Computed values

Crystal & Space group & Case & Theory & Remark & Calculated band gap [eV] \\
\hline
orthorhombic KNaLi$_2$(SO$_4$)$_2$ & P2$_1$2$_1$2$_1$ & - & HSE06 & - & 7.34 \\
rhombohedral ordered Mg$_{0.25}$Cd$_{0.75}$S & R3m & -3% biaxial strain in the (10-10) plane & HISS & - & 2.92 \\
orthorhombic In$_{16}$GeTe$_7$S$_{16}$ & Cmm2 & - & HSEsol & - & 1.48 \\
Rb2KInF6 & Fm-3m & - & HSE06 & - & 7.52 \\
monoclinic Sr$_3$Y$_4$Te$_8$ & C2/m & - & r2SCAN+rVV10 & - & 0.00 \\
Rb2KBi2Cl9 & P321 & - & HSE06 & - & 4.09 \\
orthorhombic TaCo & Cmcm & (110) facet, 4.2 Å film & vdW-DF2 & - & 0.00 \\
orthorhombic Sc$_2$Zn$_2$Al & Cmmm & - & r2SCAN & - & 0.00 \\
Sc2SSeTe & P21/m & - & evGW0@r2SCAN & - & 1.76 \\
orthorhombic Ca$_2$SnSe$_2$S & Imm2 & +2.25% biaxial strain in the (001) plane & HSE06 & - & 1.82 \\
rhombohedral Mn$_2$HfTiO$_6$ & R3 & - & HSE06 & - & 3.57 \\
cubic Ba$_2$TiNbO$_6$ & Fm$\bar{3}$m & - & HSE06 & - & 0.00 \\
monoclinic Tl$_2$NdSmS$_4$ & P2/m & - & HSE06 & 4f levels left out & 2.13 \\
tetragonal indium(II) oxide & I4/mmm & +2% biaxial strain in the (001) plane, other dimensions held & TASK & - & 1.46 \\
Cs6TeBr4 & Cmcm & - & r2SCAN+rVV10 & - & 2.01 \\
orthorhombic K$_2$GdF$_5$ & Pnma & - & HSE06 & - & 9.02 \\